First-principles data

At the SevenNet-l3i5 (machine-learned potential) level, V3B4 [Immm] (constrained to the Mo3B4 lattice) (remark: without LO-TO splitting) shows a top optical phonon of 765 cm⁻¹.
At the rVV10 level, SnTaZrS6 [P3m1] (at p = 1 GPa) (remark: without LO-TO splitting) shows a top optical phonon of 355 cm⁻¹.
According to HSE06, Hg4Be2TeSe5 [Cm] ((001) plane strained biaxially by -3%) (remark: without LO-TO splitting) has a top optical phonon of 527 cm⁻¹.
At the HSE06 level, SnHf2Sb3 [P-4m2] (remark: without LO-TO splitting) shows a top optical phonon of 200 cm⁻¹.